Computed values

| Compound | Space group | Method | Calculated E_g^dir [eV] | Calculated band-gap energy (incl. SOC) [eV] |
|---|---|---|---|---|
| C14H13BN6ORuS | P-1 | DFT-HSE06 | 3.66 | 3.63 |
| C15H8O7S | P-1 | DFT-HSE06 | 2.27 | 2.22 |